DFT results

Formula & Symmetry & System & Functional & Remark & Energy of formation [eV per atom] & lab value \\
\hline
orthorhombic Pu3MgAu4 & Pmmm, orthorhombic & - & DFT-r2SCAN & - & -0.61 & - \\
cubic Cs2HgCdCl6 & Fm-3m, cubic & - & r2SCAN+rVV10 & - & -1.68 & - \\
Ta3TiC2Sn2 & P3m1 & - & SCAN & doubtful: it includes the strain energy of another functional's geometry & -0.48 & - \\
monoclinic BaCuBiSe3 & P2_1/m, monoclinic & - & PET-MAD-S 1.6 (machine-learned potential) & - & -1.04 & - \\
tetragonal Mg4PdCu3 & P4/mmm, tetragonal & - & r2SCAN-L & - & -0.24 & - \\
rhombohedral KAlSnPbO6 & R3, rhombohedral & - & DFT-r2SCAN & - & -1.89 & - \\
monoclinic C14H10CdO6 & P2/c, monoclinic & - & r2SCAN+rVV10 & - & -0.42 & - \\
rhombohedral CoSnF6 & R-3, rhombohedral & - & r2SCAN+U & - & -2.61 & - \\
monoclinic Ca4PdAg & C2/c, monoclinic & - & DFT-r2SCAN & - & -0.36 & - \\
NaCuHfSe3 & Pnma & - & DFT-r2SCAN & - & -1.23 & - \\
monoclinic Au6Sb3Te2Se & Cm, monoclinic & - & mBEEF & - & -0.12 & - \\
AlTaO4 & P2/c & - & r2SCAN+rVV10 & - & -3.26 & - \\
tetragonal Rb2TaSCl5 & I4mm, tetragonal & - & rev-vdW-DF2 & - & -1.85 & - \\
hexagonal LiICl2 & P6_3/mmc, hexagonal & - & WC & - & -1.16 & - \\
monoclinic MgZn4O5 & P2_1, monoclinic & - & r2SCAN+rVV10 & - & -1.92 & - \\
triclinic Cs2Ce3Br8 & P-1, triclinic & - & r2SCAN+U & - & -2.03 & - \\
Rb4NiF6 & R-3c & - & r2SCAN+U & - & -2.78 & - \\
VCl5 & P-1 & - & r2SCAN+rVV10 & - & -1.28 & - \\
rhombohedral GdB3O6 (gadolinium metaborate) & R-3c, rhombohedral & - & DFT-r2SCAN & - & -2.81 & - \\
hexagonal CoNi3SiGe & P-6m2, hexagonal & - & DFT-PBEsol & - & -0.42 & - \\
(Gd0.375Y0.625)2WO6 & P2_12_12_1, orthorhombic & random mixed crystal & DFT-r2SCAN & - & -3.28 & - \\
Nb2CSb MAX phase & - & - & DFT-HSE06 & doubtful: it includes the strain energy of another functional's geometry & -0.54 & - \\
monoclinic Sc6SiS5 & C2/m, monoclinic & - & DFT-r2SCAN & - & -1.92 & - \\
tetragonal BaAgSbO4 & P-42c, tetragonal & - & PBEsol+D3 & doubtful: it includes the strain energy of another functional's geometry & -1.37 & - \\
tetragonal Ti2WAl & P4/mmm, tetragonal & - & DFT-r2SCAN & - & -0.29 & - \\
CdScAlS2Te2 & C2 & - & PET-OMat-S (machine-learned potential) & - & -0.89 & - \\
β-magnesium molybdate & - & - & DFT-r2SCAN & - & -2.49 & formation enthalpy = -1400.4 kJ/mol (monoclinic, 298 K) \\
rhombohedral Zn17In2 & R-3m, rhombohedral & - & DFT-r2SCAN & - & 0.07 & - \\
cubic Ca2C3 & Pa-3, cubic & - & DFT-r2SCAN & - & -0.26 & - \\
tetragonal Cu3Ge (copper germanide) & I4/mmm, tetragonal & - & DFT-r2SCAN & - & 0.04 & - \\
tetragonal SrPd2GaGe & P4/nmm, tetragonal & - & DFT-r2SCAN & - & -0.74 & - \\
hexagonal ScAl6N7 & P6_3, hexagonal & - & DFT-r2SCAN & - & -1.64 & - \\